Simulation summary

melt-quenched amorphous Sc<sub>40</sub>O<sub>60</sub> (at.%) by r2SCAN+rVV10 (remark: a learned potential made the glass; this method failed its lab check; its conductivities tend to be low) → Allen-Feldman thermal conductivity (600 K) 1.53 W/(m K)
melt-quenched amorphous Li<sub>37.5</sub>P<sub>12.5</sub>S<sub>50</sub> (at.%) by r2SCAN+rVV10 (remark: a learned potential made the glass; this method failed its lab check; its conductivities tend to be low) → Allen-Feldman thermal conductivity (100 K) 0.285 W/(m K), Allen-Feldman thermal conductivity (150 K) 0.347 W/(m K), Allen-Feldman thermal conductivity (200 K) 0.382 W/(m K), Allen-Feldman thermal conductivity (250 K) 0.402 W/(m K), Allen-Feldman thermal conductivity (400 K) 0.428 W/(m K), Allen-Feldman thermal conductivity (500 K) 0.435 W/(m K)